DFT results

[SCAN] trigonal O₆Sn₂Ti (P-31m, trigonal), P-31m ordering, 33% unlike pairs (remark: doubtful: it includes the strain energy of another functional's geometry): energy difference ΔE with respect to the P-31m arrangement having 67% dissimilar-atom pairs = -65.72 meV per atom